{"compound": "hcp Re", "space_group": "P63/mmc", "method": "r²SCAN", "unit cell volume [Å³]": 29.40, "number of atoms in the cell": 2, "volume per atom [Å³]": 14.70}